r2SCAN meta-GGA predicts that Cs4NiO4 (space group C2/m) has a cell volume V of 422.3 Å³ and a number of atoms in the cell of 18.
EAM (force field) predicts that Fe2CoNi (space group I4/mmm) has a conventional cell volume of 90.94 Å³ and a number of atoms in the cell of 8.
r2SCAN meta-GGA predicts that WPd6Al (space group P4/mmm) has a unit cell volume (Z = 1) of 117.5 Å³ and a volume per atom of 14.69 Å³.
r2SCAN meta-GGA gives Cd4ZnSeTe4 (space group R3m) a unit cell volume (hexagonal axes) of 977.0 Å³ and a number of atoms in the cell of 30.
r2SCAN+D4 gives TeSeO5 (space group P-1) a volume of the conventional unit cell (14 atoms) of 201.3 Å³ and a volume per atom of 14.38 Å³.
HSEsol predicts that rock-salt cadmium selenide has a unit-cell volume of 177.2 Å³, a number of formula units Z of 4 and a volume per atom of 22.15 Å³.
r2SCAN+rVV10 predicts that Rb3AgAu3 (space group Cmcm) has a volume of the conventional unit cell of 864.9 Å³, a number of atoms in the cell of 28 and a volume per atom of 30.89 Å³.
r2SCAN+rVV10 gives B6Sb (space group R-3m) a conventional cell volume (hexagonal axes, Z = 6) of 431.8 Å³.
r2SCAN+D4 predicts that HfS2 (space group P63/mmc) has a unit-cell volume of 136.1 Å³ and a number of formula units Z of 2.
PET-MAD-S 1.6 (machine-learned potential) predicts that Cd2Zr3O8 (space group C2/m) has a conventional cell volume (26 atoms) of 367.6 Å³.
r2SCAN meta-GGA gives CrMn4C2 (space group C2/c) a unit-cell volume of 290.9 Å³, a number of atoms in the cell of 28 and a volume per atom of 10.39 Å³.
PET-OMat-S (machine-learned potential) predicts that PdFe (space group C2/m) has a unit cell volume (8 atoms) of 102.0 Å³.
MACE-MPA-0 (machine-learned potential) gives KLi3Nb4O12 (space group R3) a cell volume (hexagonal axes) of 722.1 Å³, a number of formula units Z of 3 and a volume per atom of 12.04 Å³.
r2SCAN+rVV10 gives Sr6RhBi2 (space group P-62m) a cell volume V (Z = 1) of 322.0 Å³.
r2SCAN meta-GGA gives LiMn6P4 (space group P-6m2) a unit cell volume (Z = 1) of 138.5 Å³.
MACE-MPA-0 (machine-learned potential) predicts that NdMgPO (space group R-3m) has a unit cell volume (hexagonal axes, Z = 6) of 452.2 Å³.
r2SCAN meta-GGA gives CoNi4Si10 (space group I4/m) a unit-cell volume of 382.9 Å³ and a number of atoms in the cell of 30.
MACE-MPA-0+D3(BJ) (machine-learned potential) predicts that Se5S (space group C2) (remark: doubtful: it relaxed to a cell whose proportions differ from the given one's by over 8%) has a unit-cell volume of 339.2 Å³ and a number of atoms in the cell of 12.
r2SCAN+rVV10 predicts that AgTeSeCl (space group P21/c) has a unit cell volume (Z = 4) of 432.3 Å³.
DFT (PBEsol) predicts that cubic Laves phase CaIr2 has a volume of the conventional unit cell (24 atoms) of 420.3 Å³.
r2SCAN+rVV10 gives AgVAs2Se6 (space group P1) a unit-cell volume (Z = 1) of 244.6 Å³.
r2SCAN meta-GGA gives BaCu8As4 (space group I4/m) a unit cell volume (26 atoms) of 428.5 Å³.
r2SCAN meta-GGA gives Ba2BiNpO6 (space group C2/m) a cell volume of 340.6 Å³ and a number of formula units Z of 2.
DFT (PBE) predicts that NaNi2P2 (space group I4/mmm) has a volume of the conventional unit cell of 139.6 Å³ and a number of atoms in the cell of 10.